First-principles data

[DFT-PBEsol] BaN2Th in P63/mmc, no. 194: ΔEf = -1.30 eV/atom
[r²SCAN+rVV10] Cs2Rb2OI2 in I4/mmm: ΔEf = -1.54 eV/atom
[r²SCAN+rVV10] Cs2P in P-1, no. 2: ΔEf = -0.36 eV/atom
[r²SCAN+rVV10] Ga2MgTe4 in Pc, no. 7: ΔEf = -0.57 eV/atom
[r²SCAN+rVV10] Cs4P2S9 in C2/c, no. 15: ΔEf = -0.97 eV/atom
[r²SCAN+rVV10] Bi3AmS6 in P21/m: ΔEf = -0.82 eV/atom
[DFT-r2SCAN] MoNiPt6 in P4/mmm, no. 123: ΔEf = -0.21 eV/atom
[DFT-r2SCAN] Ag2InSbSe4 in Ama2, no. 40: ΔEf = -0.26 eV/atom
[DFT-r2SCAN] Bi4Pd4Zr3 in I-42m, no. 121: ΔEf = -0.60 eV/atom
[BLYP] Ca2O3V in Immm, no. 71 (remark: doubtful: it includes the strain energy of another functional's geometry): ΔEf = -2.68 eV/atom
[DFT-r2SCAN] Cu3TaTeSe3 in R3m: ΔEf = -0.53 eV/atom
[DFT-r2SCAN] Li2CeAlH8 in P-1: ΔEf = -0.36 eV/atom
[r²SCAN+rVV10] HgI2InRb in C2/m, no. 12: ΔEf = -0.83 eV/atom
[DFT-r2SCAN] Mg2Ni2PtZn5 in P4/mbm, no. 127: ΔEf = -0.31 eV/atom
[r²SCAN+U] AlCoMnO4 in P4122, no. 91: ΔEf = -2.25 eV/atom
[DFT-r2SCAN] CuMg2Si2 in C2/m, no. 12: ΔEf = -0.12 eV/atom
[DFT-r2SCAN] AuCa2Zn2 in C2/m, no. 12: ΔEf = -0.49 eV/atom
[PET-OMat-S (machine-learned potential)] SiZr2 in I4/mcm, no. 140: ΔEf = -0.79 eV/atom [expt.: formation enthalpy -210 kJ/mol (298 K)]
[PBE+D3] NbCo3 in P63mc: ΔEf = -0.12 eV/atom [expt.: NbCo3 (phase not stated): formation enthalpy -14.1 kcal/mol (298 K)]
[r²SCAN+U] BaCoFeCmO6 in Cm, no. 8: ΔEf = -2.27 eV/atom
[r²SCAN+rVV10] BaGaNaSe3 in Pnma, no. 62: ΔEf = -1.50 eV/atom
[DFT-r2SCAN] BaCl2H in P2/m, no. 10: ΔEf = -2.21 eV/atom
[DFT-r2SCAN] AgBaGeIn2 in I4mm, no. 107: ΔEf = -0.47 eV/atom
[r²SCAN+rVV10] CuLaTe2 in Pnma, no. 62: ΔEf = -1.11 eV/atom
[r²SCAN+D4] I8Li7 in C2, no. 5: ΔEf = -1.28 eV/atom
[PET-MAD-S 1.6 (machine-learned potential)] MgS2SeZn2 in I-4m2, no. 119: ΔEf = -1.18 eV/atom
[r²SCAN+rVV10] C8H9BrF3NO in P1, no. 1: ΔEf = -0.47 eV/atom
[DFT-r2SCAN] NiTi2Zr in Cmcm, no. 63: ΔEf = -0.22 eV/atom
[DFT-r2SCAN] La2Na3PaS6 in C2/m, no. 12: ΔEf = -1.97 eV/atom
[DFT (LDA)] As7B2GaIn4 in Imm2, no. 44 (remark: doubtful: it includes the strain energy of another functional's geometry): ΔEf = -0.01 eV/atom
[DFT-r2SCAN] La3HfN4 in Cmmm: ΔEf = -1.57 eV/atom
[DFT-r2SCAN] Y8Zn2In in C2/m: ΔEf = -0.24 eV/atom